DFT results

[DFT-r2SCAN] hexagonal Sr2Ag2AsP in P-6m2: ratio of bulk modulus to shear modulus = 1.58, v_l = 4.35 km/s, S-wave velocity V_S = 2.55 km/s, Debye sound velocity v_D = 2.82 km/s, T_D = 291 K, minimum lattice thermal conductivity = 0.63 W/mK
[DFT-r2SCAN] orthorhombic CaLa2Co2 in Cmmm: intraband plasma frequency = 1.54 eV, Fermi-surface rms average of v_F = 2.04 ×10⁵ m/s, λ × ρ_0 = 47.7 ×10⁻¹⁶ Ω m², ω_p,min = 1.09 eV, largest intraband plasma frequency = 1.76 eV, resistivity × MFP along the best axis = 38.2 ×10⁻¹⁶ Ω m²